Calculated properties

| crystal | space group | method | E_above_hull [meV atom⁻¹] | energy of cohesion [eV/atom] | DOS at the Fermi level [per eV per atom] | band-structure Sommerfeld coefficient γ_band [mJ/(mol K²)] | density [g/cm³] | formation energy with SOC [eV/atom] |
|---|---|---|---|---|---|---|---|---|
| Ta2WSeS5 | Cm, No. 8 | r²SCAN+rVV10 | 21 | 5.84 | 0.52 | 10.98 | 7.46 | -1.043 |